SrCaMnSe3 [#63] by DFT-HSE06 (remark: not the ground state) -> calculated widest gap near the Fermi level 2.167 eV, calculated gap between filled and empty levels 2.167 eV, largest spin moment on one atom 4.430 μB
Au2InSn [#123], on the lattice of Au2AgSn by DFT-HSE06 -> density of states within about 0.2 eV of the Fermi level 0.308 states/eV per atom
MoRh6Ga [#123], +2.4% uniaxial strain along [100], other dimensions held by BEEF-vdW -> density of states within about 0.2 eV of the Fermi level 0.700 states/eV per atom
Co2NiPt6 [#69] by DFT-r2SCAN -> elastic constant (C44) 111 GPa, elastic constant (C55) 155 GPa, elastic constant (C66) 112 GPa
NaY(SO4)2 [#11], at 300 K by DFT-r2SCAN -> lattice thermal conductivity 1.9 W/(m K), isotopically pure lattice thermal conductivity 1.9 W/(m K), lattice thermal diffusivity 0.88 mm²/s, isochoric heat capacity 2.16 MJ/(m³ K)
ScBi2FeO6 [#148] by DFT-PBEsol (remark: doubtful) -> mean electron effective mass 3.00 electron masses
SrSc2Se4 [#62] by r2SCAN+rVV10 -> distance to the next valence band 0.12 eV
Cu2ZnSnS4 [#121], electrons by HSE06+SOC -> Seebeck coefficient at 300 K (doping 1e+18 per cm³) -273 μV/K, Seebeck coefficient at 300 K (doping 1e+19 per cm³) -108 μV/K, Seebeck coefficient at 300 K (doping 1e+20 per cm³) -34 μV/K
LiCuIn2Se4 [#82] by r2SCAN+rVV10 -> field gradient's asymmetry (Se) 0.50
beta-PrZnPO, at 300 K by DFT-r2SCAN -> frequency below which heat is carried in 100 nm grains (50%) 80 cm-1, frequency below which heat is carried in 100 nm grains (90%) 142 cm-1
wolframite-type FeWO4 by r2SCAN+U -> density 7.46 g/cm³, energy above competing phases -78 meV/atom [experimental value: density = 7.51 g/cm³ (ferberite, 298 K)]
Ag2B2Se3S [#5] by DFT-r2SCAN -> bulk over shear modulus 3.66, longitudinal sound speed 4.38 km/s, transverse sound speed 1.96 km/s, mean sound speed 2.21 km/s, Debye temperature 250 K, minimum lattice thermal conductivity 0.67 W/(m K)
Li2CdSiO4 [Pmn21] by DFT-r2SCAN -> rms displacement along one axis at 298 K (Li) 0.104 Å, rms displacement along one axis at 298 K (Cd) 0.095 Å, rms displacement along one axis at 298 K (Si) 0.072 Å, rms displacement along one axis at 298 K (O) 0.088 Å
LaInS3 [#62], zirconium replacing lanthanum by DFT-HSE06 (remark: further charges may be stable) -> transition level above valence band (+2/+1) 0.52 eV, transition level below conduction band (+2/+1) 1.27 eV, transition level above valence band (+1/-1) 1.51 eV, transition level below conduction band (+1/-1) 0.29 eV
Zr3FeRu2 [P4/mmm] by DFT-r2SCAN -> resistivity times mean free path along worst axis 35.7 ×10⁻¹⁶ Ω m²
C2H14F2Fe2N2O10S2 [#2] by r2SCAN+U+rVV10 -> net magnetic moment 0.00 μB per atom
Na4AuHCl2 [P2/m] by LDA (VWN) (remark: doubtful) -> hole mass (harmonic mean over directions) 1.602 m_e
Rb3PbMn2F9 [#164] by DFT-HSE06 -> calculated band gap 5.05 eV
Sc2InS [#166] by DFT-HSE06 -> volume 20.8 Å³ per atom
Ag3TaS4 [P-43m] by r2SCAN and r2SCAN+rVV10 -> largest Pockels coefficient 0.34 pm/V, largest n3r 3.28 pm/V, largest n3r over the permittivity along the field 0.67 pm/V, refractive index 2.135
V5O4(BO3)2 [P21212] by r2SCAN+U -> elastic constant (C44) 26.8 GPa, elastic constant (C55) 48.0 GPa, elastic constant (C66) 94.3 GPa
Fe2CoPt5 [#55] by DFT-r2SCAN -> field gradient's asymmetry (Fe) 0.96, field gradient Vzz (Co) -3.09 ×10²¹ V/m², field gradient's asymmetry (Co) 0.19, quadrupole coupling size (Co) 31.4 MHz, highest NQR line (Co) 6.70 MHz
SrVN2 [#14] by DFT-r2SCAN -> energy above hull 77 meV/atom, cohesive energy 5.29 eV/atom, density 4.63 g/cm³
Ag3Zn3Al [#176] by DFT-r2SCAN -> width of hyperbolic range 0.00 eV, mean interband ε2 from 800 to 2500 nm 17
Cd2(SO4)(OH)2 [#15] by DFT-r2SCAN -> rms displacement along one axis at 0 K (Cd) 0.041 Å, rms displacement along one axis at 0 K (H) 0.136 Å, rms displacement along one axis at 0 K (S) 0.045 Å, rms displacement along one axis at 0 K (O) 0.065 Å
ScRuRhAl [Pmmm] by DFT-r2SCAN -> quadrupole coupling size (Ru) 67.0 MHz, highest NQR line (Ru) 20.1 MHz, field gradient Vzz (Rh) -7.68 ×10²¹ V/m², field gradient's asymmetry (Rh) 0.07, field gradient Vzz (Al) -1.18 ×10²¹ V/m², field gradient's asymmetry (Al) 0.69
La8AgGa2 [#12] by DFT-r2SCAN -> electrons per atom (filled shells, Ga 4s) 1.2, band centre from the Fermi level (filled shells, Ga 4s) -5.90 eV, electrons per atom (filled shells, Ga 4p) 2.1, band centre from the Fermi level (filled shells, Ga 4p) -1.44 eV
Sc6InS3 [P21/m], (001) surface, ending in Sc over S by DFT-r2SCAN -> work function 2.97 eV
CoPtZrSi2 [F222] by DFT-HSE06 -> formation energy -0.84 eV per atom
MgPt6Al [#225] by DFT-r2SCAN -> formation energy -0.68 eV per atom
ZrGa2 in contact with Si(110) by r2SCAN with HSE06 band edges (remark: this method failed its lab check) -> electron barrier 0.40 eV, hole barrier 0.71 eV
Th3P4-type La3Te4 by revPBE -> calculated band gap 0.00 eV